With a hydrogen-like model (on r2SCAN+rVV10's band mass), we obtain for Sn substituting for In (Sn$_{In}$) in ordered InSb$_{0.75}$As$_{0.25}$ [P-43m, #215] (remark: a hydrogen-like estimate) a defect's donor level by HSE06, below the conduction-band bottom of 0.00 eV and a defect's deepest level by HSE06, from the nearer band edge of 0.00 eV.